First-principles data

- Rb2Cu2AuBr6 (C2/m, No. 12): r2SCAN+rVV10 total DOS at the Fermi energy calculated with SOC 0.22 per eV per atom
- L12 CrPt3 (Pm-3m, No. 221): r2SCAN max. phonon frequency 231 cm-1, average phonon frequency 140 cm-1, first-moment Debye temperature 269 K, widest gap in the phonon density of states 0 cm-1, zero-point energy 26.1 meV per atom, specific heat at constant volume at 298 K 0.150 kJ/(kg K)
- Lu3Au3Sb4 (I-43d, No. 220): PBEsol D_calc 11.66 g cm⁻³
- YMgInS4 (Imma), In on Y's site, in the growth that favours it most: r2SCAN with HSE06 band edges defect formation energy at the valence band maximum (q = +3) -0.04 eV, defect formation energy at the valence band maximum (q = +2) 0.76 eV, defect formation energy at the valence band maximum (q = +1) -0.12 eV, defect formation energy at the valence band maximum (q = 0) -0.03 eV